First-principles data

| crystal | space group | theory | volume of the conventional unit cell (20 atoms) [Å³] | volume per atom [Å³] |
|---|---|---|---|---|
| orthorhombic Hg2Zn3S4Se | Imm2 | Stillinger-Weber (force field) | 448.0 | 22.40 |